Calculated properties

Formula	Space group	Functional	Mean Bader charge on lithium atoms [e]	Mean Bader charge on gold atoms [e]
Li₃Au₅	#65	DFT (r2SCAN)	0.87	-0.52